Calculated properties

With r2SCAN, we obtain for TaW7 (space group #123) a (s11 + s12) at T = 0 K of 1.73 1/TPa, an elastic compliance S13 at 0 K of -0.63 1/TPa and an elastic compliance S33 at 0 K of 2.36 1/TPa.